Q: What does SCAN give for Ti2AlGaO6 (R3) (remark: another spin order may be lower)?
A: The magnetic moment is 2.0 μB/formula unit.

Task: estimate the AM05+U result for NaCrO2 (#12).
Answer: magnetic moment 0.00 μB/formula unit

Q: What does DFT-PBE give for Na2ZnAs (#63)?
A: The magnetic moment is 0.00 μB/formula unit.

Task: estimate the r2SCAN+U result for CuMnGaO4 (#91).
Answer: magnetic moment 3.00 μB/formula unit

Q: What does DFT-r2SCAN give for Ba3CuPu2O9 (#12)?
A: The magnetic moment is 0.00 μB/formula unit.

Task: estimate the LAK result for A15 Cr3Ir (remark: in its own antiferromagnetic order).
Answer: magnetic moment 0.00 μB/formula unit

Task: estimate the DFT-r2SCAN result for Y6Pd16Si7 (#225).
Answer: magnetic moment 0.00 μB/formula unit

Task: estimate the DFT-r2SCAN result for Mo2ReGaGe5 (I4mm).
Answer: magnetic moment 0.00 μB/formula unit

Q: What does DFT-PBE give for Li2BaBi2 (#139)?
A: The magnetic moment is 0.00 μB/formula unit.

Q: What does MGGAC give for PtCo4Ni3 (Pmm2) (remark: another spin order may be lower)?
A: The magnetic moment is 10.09 μB/formula unit.

Q: What does DFT-PBE give for MnPtNi (#156) (remark: not the ground state)?
A: The magnetic moment is 4.25 μB/formula unit.

Task: estimate the DFT-r2SCAN result for FrRu(SO4)2 (#12).
Answer: magnetic moment 0.00 μB/formula unit